First-principles data

Ni7Sn8 intermetallic (space group P2/m) by r2SCAN -> electronic density of states at the Fermi level N(E_F) 0.35 per eV per atom
sodium sulfide (Na2S3) (space group Fdd2) by r2SCAN (remark: doubtful) -> cell length c 4.558 Å
Mg2RuAl (space group P63/mmc) by r2SCAN -> ρ 4.200 g/cm^3, mean nearest-neighbour distance 2.668 Å, a-axis lattice constant 4.330 Å, cell length c 8.604 Å, mean distance between the aluminum site and the 3 closest atoms 2.500 Å
BaSrPd4Ge2 (space group P-6m2) by r2SCAN -> 5d-projected local density of states at the Fermi level per eV per barium atom 0.46, 4d-projected local density of states at the Fermi level per eV per strontium atom 0.32, 4d-projected local density of states at the Fermi level per eV per palladium atom 0.29, 4s-projected local density of states at the Fermi level per eV per germanium atom 0.039, 4p-projected local density of states at the Fermi level per eV per germanium atom 0.70
indium palladium antimonide (InPd4Sb3) (space group Imm2), (010) face, 11.2-Å-thick slab by r²SCAN+SOC (remark: doubtful: the cells may differ in a second way, such as a distortion that only some of them made, so their differences needn't come from the stated change) -> vacuum work function 4.96 eV
Ga0.5In0.5As/AlSb0.5As0.5 heterostructure grown on InP(110) by HSE06+SOC -> E_c(AlSb0.5As0.5) - E_c(Ga0.5In0.5As) 0.858 eV, E_v(Ga0.5In0.5As) - E_v(AlSb0.5As0.5) 0.019 eV, computed E_g(Ga0.5In0.5As) 0.644 eV, computed E_g(AlSb0.5As0.5) 1.520 eV
Sc3S2 (space group R-3m) by r2SCAN -> ρ 3.35 g/cm^3, energy above the lowest-energy combination of other phases 68 meV atom⁻¹, E_coh per atom 5.23 eV per atom, density of states at the Fermi level 0.54 per eV per atom
bismuth iron iridium oxide (BiFeIrO6) (space group P-31c) by r²SCAN+U -> number of 6s electrons per bismuth atom in filled states 1.4, band center ε_6s − E_F of occupied Bi states -9.17 eV, number of 6p electrons per bismuth atom in filled states 1.1, band center ε_6p − E_F of occupied Bi states -5.47 eV, number of 3d electrons per iron atom in filled states 5.7, band center ε_3d − E_F of occupied Fe states -6.88 eV
ordered BeGeAs0.5P1.5 (space group C2), lithium at the beryllium position (Li_Be) by r²SCAN with HSE06 band edges -> E(0/1-) - E_VBM 0.04 eV, E_CBM - E(0/1-) 1.45 eV
ZrAuGa (space group P-6m2) by r²SCAN, from the Fermi surface -> direction-averaged plasma frequency 2.27 eV
Ba6Ag5Bi (space group Immm) by r2SCAN -> real relative permittivity (n² − k²) at 633 nm 0.39, imaginary permittivity ε″ at 633 nm 10
barium aluminum nitride (Ba3AlN3) (space group P6_3/m) by r2SCAN -> ω_max 730 1/cm, highest longitudinal-optic mode frequency at the Brillouin zone centre 730 1/cm, centroid of the phonon DOS 253 1/cm, Debye temperature θ_D from the average phonon frequency 485 K, width of the largest phonon bandgap 173 1/cm, zero-point vibrational energy 47.0 meV atom⁻¹
zirconium gold germanide (Zr4AuGe) (space group P4/mcc) by r2SCAN -> 4d-projected local density of states at the Fermi level per eV per zirconium atom 1.14, 5d-projected local density of states at the Fermi level per eV per gold atom 0.17, 4s-projected local density of states at the Fermi level per eV per germanium atom 0.029, 4p-projected local density of states at the Fermi level per eV per germanium atom 0.14
Ba8Pt4Ag intermetallic (space group Cm) by r2SCAN -> average Bader volume of Ba 41.0 Å3, average Bader volume of Pt 46.1 Å3, average Bader volume of Ag 63.9 Å3
Sc5Ni2Pd intermetallic (space group I4/mcm) by r2SCAN -> real relative permittivity (n² − k²) at 633 nm -2.9, imaginary permittivity ε″ at 633 nm 15
Ag5PO4Te (space group P4/nmm) by r2SCAN -> mean Bader charge on silver atoms 0.44 e, mean Bader charge on phosphorus atoms 3.84 e, mean Bader charge on oxygen atoms -1.48 e, mean Bader charge on tellurium atoms -0.12 e
cerium iridium germanide (CeIr2Ge2) (space group P4/nmm) by r2SCAN -> imaginary part of the interband dielectric function at 0.5 eV 48, imaginary part of the interband dielectric function at 0.75 eV 35, imaginary part of the interband dielectric function at 1 eV 42, imaginary part of the interband dielectric function at 1.25 eV 27, imaginary part of the interband dielectric function at 1.5 eV 23, imaginary part of the interband dielectric function at 2 eV 20
MoCo4 (space group C2/m) by SOGGA -> density of states N(E) averaged over approximately E_F ± 0.4 eV 1.315 states/eV per atom, spin polarisation near the Fermi level -33.06 %, maximum local spin moment 1.128 μB
La8NiIr3Au4 intermetallic (space group R-3m) by r2SCAN -> electronic density of states at the Fermi level N(E_F) 0.53 per eV per atom
La2SiO5(010) (P2_1/c) deposited on Y2GeO5(20-1) (C2/c) by r²SCAN+rVV10 -> interfacial work of separation 1.88 J/m2, d_min (film–substrate) 2.28 Å, interface dipole Δ 0.11 eV
CoSO4 (space group F-43m) by r²SCAN+U -> magnetic moment per atom 0.00 μB/atom
Al4CdSb4S (space group R3m) by HSE06 -> computed bandgap energy 1.35 eV
Co2NiGa8 intermetallic (space group Cmmm) by r2SCAN -> unscreened plasma energy of the conduction electrons 4.07 eV, minimum unscreened ħω_p over polarizations 3.20 eV, lowest plasmon energy ħω_pl 14.81 eV, solar absorptance α_s (opaque) 41 %, daylight transmission at 10 nm thickness 29 %, spectral width of the hyperbolic regime 0.00 eV
tungsten platinum germanide (WPtGe) (space group Pnma), in the TiPtGe lattice by r2SCAN -> density of states N(E) averaged over approximately E_F ± 0.4 eV 0.480 states/eV per atom
Ti2PdSi2 (space group P4/mbm) by r2SCAN -> density of states N(E) averaged over approximately E_F ± 0.2 eV 0.476 states/eV per atom
Cu2HgGeSeS3 (space group Cm), at 300 K by r2SCAN -> median free path ℓ of the phonons that carry heat 61 nm, median group velocity of heat-carrying phonons 1.8 km/s, median lifetime of the phonons responsible for heat conduction 27 ps
Ag2O (space group Cmcm) by r2SCAN -> convex hull distance ΔE_hull 29 meV atom⁻¹, E_coh per atom 2.98 eV per atom, ρ 8.15 g/cm^3 [observed: Ag2O (Pn-3m): cohesive energy = 2.92 eV per atom (heats of formation); Ag2O (cubic, Pn-3m): density = 7.143 g/cm³ (289.8 K)]
Ti4Al3 intermetallic (space group P6/mmm) by r2SCAN -> 3d-projected local density of states at the Fermi level per eV per titanium atom 0.75, 3p-projected local density of states at the Fermi level per eV per aluminum atom 0.096
C15H16O4 (space group P21) by r²SCAN+rVV10 -> DOS effective mass m_d* of the conduction band 9.5 m_0, effective conduction band density of states (300 K) 7.4e+20 per cm³, energy difference between the first and second conduction bands 0.00 eV, hole eff. mass 2.9 m_0, valence band DOS mass 5.4 m_0, effective density of states in the valence band at 300 K 3.2e+20 per cm³
Sr2MgIn3Sn4 intermetallic (space group P-4m2) by r2SCAN -> imaginary part of the interband dielectric function at 0.5 eV 38, imaginary part of the interband dielectric function at 0.75 eV 20, imaginary part of the interband dielectric function at 1 eV 16, imaginary part of the interband dielectric function at 1.25 eV 15, imaginary part of the interband dielectric function at 1.5 eV 16, imaginary part of the interband dielectric function at 2 eV 29
EuAl2Si2O8 (space group P-3) by r²SCAN+U -> average on-site plus induced spin moment μ_s per Eu 6.99 μB
yttrium lanthanum gallium nitride (Y2LaGaN) (space group P4/mmm) by r2SCAN -> density of states N(E) averaged over approximately E_F ± 0.2 eV 0.387 states/eV per atom, intraband plasma frequency ω_p (isotropic average) 3.162 eV, in-plane Drude plasma frequency 3.167 eV, c-axis Drude plasma frequency 3.150 eV, direction-averaged resistivity scaling figure of merit (ρ_0λ) 23.34 10⁻¹⁶ Ω m², bulk resistivity × MFP, basal plane 23.19 10⁻¹⁶ Ω m²